Compound  Theory  Result
tetragonal PrOBr(001) with a hexagonal MnSb(101̄1) overlayer  r2SCAN+rVV10  shortest distance across 2.67 Å; interface dipole 0.217 eV
hexagonal AlN(112̄0) with an orthorhombic Pd₃S(001) overlayer  r2SCAN+rVV10  shortest distance across 2.12 Å
R-3m PdCoO2(0001) on Pca21 Bi2MoO6(120)  r2SCAN+rVV10  shortest distance across 1.98 Å; interface dipole -0.329 eV
P4/nmm ZrS(001) on P63/mmc AuSn(0001)  r2SCAN+rVV10  shortest distance across 2.79 Å
Im-3m W(100) on Fm-3m RbH(100)  r2SCAN+rVV10  shortest distance across 1.80 Å; interface dipole 3.98 eV
monoclinic Ga₂O₃(100) with a fcc Pt(100) overlayer, coincidence cell 2  r2SCAN+rVV10  shortest distance across 2.30 Å; interface dipole 0.908 eV
trigonal GaPO₄(0001) with a tetragonal CuAl₂(110) overlayer  r2SCAN+rVV10  shortest distance across 1.75 Å; interface dipole -1.11 eV
R-3m Cs2O(0001) on Fd-3m C(110)  r2SCAN+rVV10  shortest distance across 3.39 Å
hexagonal MoTe₂(0001) with a monoclinic Nb₂Se(001) overlayer  r2SCAN+rVV10  shortest distance across 3.13 Å; interface dipole -0.44 eV
Fm-3m HfB12(111) on P-3m1 Mg3Sb2(0001)  r2SCAN+rVV10  shortest distance across 2.36 Å
cubic PbSe(110) with a fcc Cu(110) overlayer, coincidence cell 2  r2SCAN+rVV10  shortest distance across 2.40 Å; interface dipole 0.135 eV
Fm-3m Pb(110) on C2/m AlNbO4(001)  r2SCAN+rVV10  shortest distance across 3.00 Å; interface dipole 0.244 eV
C2/m CuAl(10-1) on F-43m AlP(100)  r2SCAN+rVV10  shortest distance across 2.29 Å; interface dipole -0.02 eV
rhombohedral Bi₂Te₃(0001) with a hexagonal Sr(0001) overlayer  r2SCAN+rVV10  shortest distance across 3.33 Å
trirutile MgSb₂O₆(001) with a tetragonal FePt(101) overlayer  r2SCAN+rVV10  shortest distance across 1.80 Å; interface dipole -1.03 eV
orthorhombic AlGaN₂(110) [wurtzite (10-10)] with an orthorhombic Ru₄Si₃(001) overlayer, coincidence cell 2  r2SCAN+rVV10  shortest distance across 1.82 Å; interface dipole 0.469 eV